Simulation summary

With r²SCAN+rVV10, we obtain for triclinic C20H20Cl14Hg3N4 (space group P-1) a ⟨V_Bader⟩(N) of 13.6 Å³, a ⟨V_Bader⟩(H) of 5.2 Å³, a ⟨V_Bader⟩(Hg) of 23.6 Å³, a ⟨V_Bader⟩(C) of 10.3 Å³ and a ⟨V_Bader⟩(Cl) of 31.2 Å³.